According to r2SCAN+rVV10, La3NTeSe (P21/m) has an imaginary part of the dielectric constant due to interband transitions at 3 eV of 3.8 and an imaginary part of the dielectric constant due to interband transitions at 5 eV of 8.0.
According to r2SCAN+rVV10 shifted to the HSE06 gap, C14H17ClO3S (P21) has a lowest photon energy with direct absorption coefficient α_dir ≥ 1 μm⁻¹ of 4.96 eV, a calculated E_onset − Eg of 0.07 eV, a lowest photon energy with direct absorption coefficient α_dir ≥ 10 μm⁻¹ of 5.66 eV, a direct absorption coefficient at 589 nm of 0.00 per μm and an ideal solar cell efficiency for a 0.5 μm thick absorber with direct absorption only of 0.0 %.
At the r2SCAN level, TiO(SO4) (C2/c) shows a 44 component of the elastic stiffness tensor in Voigt notation of 59.9 GPa, a 55 component of the elastic stiffness tensor in Voigt notation of 44.9 GPa, a 66 component of the elastic stiffness tensor in Voigt notation of 56.8 GPa, a 15 component of the elastic stiffness tensor in Voigt notation of -34.3 GPa, a 25 component of the elastic stiffness tensor in Voigt notation of -39.8 GPa and a 35 component of the elastic stiffness tensor in Voigt notation of -26.5 GPa.
At the r2SCAN level, antiperovskite Gd3AlC shows a shortest Gd–C distance of 2.47 angstrom and a shortest Gd–Al distance of 3.50 angstrom.
At the HSE06 level, La6NiCl11 (C2/m) shows a magnitude of the largest Ni magnetic moment within atomic spheres of 0.20 Bohr magnetons.
According to r2SCAN+U, a (010) slab of CrSiF6 (P-1) (F-terminated, with 2 F beneath) has a directionally averaged tensile surface stress of 0.4 N/m.
According to LDA+U, a (100)-oriented film of Pb2SnS3 (about 8 Å thick ({110} on the underlying cubic axes), with Hg for the outermost Pb) has a conduction band minimum below the vacuum level of 5.00 eV.
According to r2SCAN+rVV10, a (012) slab of GaPSe2S2 (P222) has a surface energy γ of 0.30 J/m^2.
At the HSE06 level, PbUTaS6 (P-31c) shows a calculated band gap Eg of 0.96 eV.
According to r2SCAN, BaCu10P4 (C2/m) has an average Ba Bader charge of 1.29 e, an average Cu Bader charge of 0.19 e and an average P Bader charge of -0.81 e.
According to r2SCAN, RbCuS (I4/mmm) (started as I4/mmm) has an orientationally averaged electronic relative permittivity εr,∞ of 3.288, a directionally averaged long-wavelength refractive index of 1.813 and a linear birefringence (e-ray index minus o-ray index) of -0.215.
At the LDA level, MgZnTe2 (P-31m) (remark: doubtful: the cell and its end members may not have kept one structure) shows a mixing enthalpy with respect to P63/mmc MgTe and P63/mmc ZnTe of 33.28 meV per atom.
According to r2SCAN, Ca2H3I (P-3m1) has a mh* (ab plane) of 0.21 mₑ and a mh* (∥ c) of 3.2 mₑ.
According to r2SCAN+rVV10 with HSE06 band edges, Bi on Se's site in LaBi3Se6 (P21/m) (site 2e at 0.57 0.25 0.4) (remark: further charges may be stable) has an emission linewidth at 300 K for electron capture by the 0 charge state of 0.27 eV.
At the r2SCAN+rVV10 level, LiNiAl2 (Fm-3m) shows a heat of formation of -0.47 eV per atom.
At the r2SCAN level, Ba2PdPtO6 (P-3m1) shows an energy separation between the two highest valence bands of 0.00 eV.
According to PBEsol, the (110) surface of ZrMoO4 (I41/amd) (8.8 Å film) has a total magnetic moment per atom of 0.33 μB per atom.
At the r2SCAN level, Y2AgZn2 (C2/m) shows a heat of formation of -0.34 eV per atom.
At the r2SCAN level, La12Rh6In (Im-3) shows a number of electrons outside the atoms per formula unit of 0.50.
At the r2SCAN level, LuScIr2 (Fm-3m) shows a density of 14.27 g cm⁻³, a signed distance to the hull of all other phases (positive above) of 22 meV per atom, a cohesion energy of 6.70 eV per atom and an electronic DOS g(EF) of 0.26 per eV per atom.
At the PBEsol level, Hg5ZnS2Te4 (P3m1) (+1% uniaxial strain along [1-100]) shows a strain energy Es of 0.310 meV per atom and a uniaxial stress (+ tensile, − compressive) of 0.377 GPa.
According to r2SCAN + spin-orbit coupling, HfFePtAl (F-43m) has a magnetocrystalline anisotropy constant of -3.10 MJ/m³ and an E_MAE of -1.2 meV per magnetic atom.
At the r2SCAN+rVV10 level, C8H12CuN4O6V2 (P21/c) shows a saturation magnetic polarisation Js of 0.035 T.
At the PBEsol level, Cu2Al2SO3 (Pm) shows an isotropic shear modulus μ (Hill approximation) of 39.76 GPa, an isotropic Young's modulus in the Voigt–Reuss–Hill (VRH) scheme of 108.8 GPa, a Γ-point frequency of the computational cell's topmost phonon branch of 645.8 cm^-1, a Poisson's ratio νH in the Hill approximation of 0.368, a polycrystalline P-wave velocity of 6.257 km/s and an aggregate shear-wave velocity VS of 2.856 km/s.